Crystal	Symmetry	Functional	Remark	Result
CoPtF6	R-3	PBEsol+U	-	unit cell volume (hexagonal axes, 24 atoms) 295.2 Å³
Al3CuPtRh	I4/mmm	PET-OMAD-S (machine-learned potential)	doubtful: it relaxed to a cell whose proportions differ from the given one's by over 8%	unit cell volume 321.8 Å³; number of atoms in the cell 24
Au2S2Sr	I41/amd	HSEsol	-	unit cell volume (Z = 4) 472.2 Å³; volume per atom 23.61 Å³
zinc-blende GeSi	-	GFN1-xTB (tight binding)	-	unit cell volume 185.1 Å³; number of formula units Z 4
Hf2N6NbTi3	P-3m1	r2SCAN+rVV10	-	unit cell volume 124.5 Å³; number of atoms in the cell 12; volume per atom 10.37 Å³
ScMg2Hf	P4mm	DFT-r2SCAN	-	unit cell volume 90.84 Å³; number of formula units Z 1; volume per atom 22.71 Å³
Ba2IP	R-3m	HSEsol	-	unit cell volume (hexagonal axes, 12 atoms) 469.9 Å³
magnesium tantalate (MgTa2O6)	Pbcn	DFT-r2SCAN	-	unit cell volume 408.2 Å³; number of formula units Z 4
CdI2-type SiS2	P-3m1	r2SCAN+D4	-	unit cell volume 54.79 Å³; number of atoms in the cell 3; volume per atom 18.26 Å³
Ge2In2S3	P2221	r2SCAN+rVV10	-	unit cell volume (Z = 2) 348.9 Å³
rock-salt zirconium monoxide	Fm-3m	DFT-PBEsol	-	unit cell volume 92.80 Å³; number of atoms in the cell 8
Mg2N2Zn	C2/m	DFT-r2SCAN	-	unit cell volume 265.2 Å³; number of formula units Z 4
Cs2CaPuCl6	Fm-3m	r2SCAN+rVV10	-	unit cell volume (40 atoms) 1315 Å³
Cd2Hg2MgTe5	I-4m2	HSE06+D3	-	unit cell volume 664.0 Å³; number of formula units Z 2
Na4ZrSnSe6	P1	DFT-PBEsol	-	unit cell volume (Z = 1) 293.4 Å³
AsSbTh	I4/mmm	r2SCAN+rVV10	-	unit cell volume 318.0 Å³; number of atoms in the cell 12